We ran r2SCAN on the (110) surface of Nb5IrRh4 (P4/mmm) (6.0 Å film) and found that its average distance from each atom to its closest neighbor is 2.698 Å, its film thickness (nucleus to nucleus) is 4.117 Å and its shortest interatomic contact is 2.671 Å.
We ran r2SCAN+U on Cl6FrU (R-3m, #166) and found that its abs(m_spin) on U (SOC) is 1.02 μB.
We ran HSE06 on BeCdHgSe3 (Cm, #8) and found that its atomic volume is 24.5 Å³ per atom.
We ran r2SCAN+rVV10 on the TaB2(0001)/Sr3P2O8(0001) interface and found that its smallest cross-interface atomic separation is 3.26 Å and its dipole potential step across the interface is 1.80 eV.
When CaCl8Na2Pu (P2/m, #10) is calculated with r2SCAN+rVV10, the energy above the hull (EAH) is 39 meV atom⁻¹, the energy of cohesion is 3.83 eV per atom, the crystal density is 3.12 g/cm3 and the energy of formation including the spin-orbit interaction is -2.283 eV per atom.
When Pd2Te4V (C2/m, #12) is calculated with r2SCAN, the magnitude of e²qQ/h at the V site is 3.88 MHz and the highest zero-field quadrupole resonance frequency of the V nuclei is 0.795 MHz.
We ran r2SCAN on AcCsMo2O8 (P-3m1, #164) and found that its conduction-band effective mass parallel to the ab plane is 1.5 m_0 and its effective mass of electrons along the crystallographic c axis is 6.8 m_0.
When arsenic incorporated on the germanium sublattice in Ge2NY4 (I4/mmm, #139) (sublattice concentration 1/10) is calculated with r2SCAN+SOC (remark: doubtful: it includes the strain energy of another functional's geometry), the substitution energy E_sub is -0.76 eV.